Computed values

Q: What does PET-OMat-S (machine-learned potential) give for orthorhombic Ti2LiAl3 (space group Cmmm, No. 65)?
A: The lowest zone-centre optic mode frequency (negative when imaginary) is 183.0 cm^-1.

Task: estimate the r2SCAN result for Rb2PdF5 (space group P4/mmm) (-1.2% biaxial strain in the (100) plane).
Answer: lowest zone-centre optic mode frequency (negative when imaginary) 62.30 cm^-1